First-principles data

Calculations on Ga8O5(BO4)(BO3)3 in Cm with a search for surface states (r²SCAN) yield a calculated intrusion of empty surface bands into the bulk gap of 0.28 eV, a calculated band gap narrowing due to occupied surface states of 0.12 eV and a calculated part of the energy gap E_g taken up by surface states of 0.39 eV.